Computed values

Crystal	Method	Result
Ta₃B₂(100)/Sc₂S₃(001) interface	r2SCAN+rVV10	shortest distance across 2.33 Å; interface dipole -0.59 eV
Cu(110)/YCuO₂(10-10) interface	r2SCAN+rVV10	shortest distance across 1.96 Å; interface dipole 0.830 eV
I4/mcm Ir3Si(101) on R-3c Fe2O3(10-11)	r2SCAN+rVV10	shortest distance across 1.72 Å; interface dipole -0.0912 eV
TiGa₃(112)/polar orthorhombic ZrO₂(100) interface	r2SCAN+rVV10	shortest distance across 1.94 Å; interface dipole 0.06 eV
TiSi(001)/InSb(110) interface	r2SCAN+rVV10	shortest distance across 2.69 Å; interface dipole -0.22 eV
Ta₅B₆(010)/TaB(010) interface	r2SCAN+rVV10	shortest distance across 1.85 Å
CoSi₂(110)/orthorhombic BiVO₄(010) interface	r2SCAN+rVV10	shortest distance across 1.71 Å; interface dipole -0.18 eV
TaB₂(10-12)/Bi₂O₂Se(101) interface	r2SCAN+rVV10	shortest distance across 1.84 Å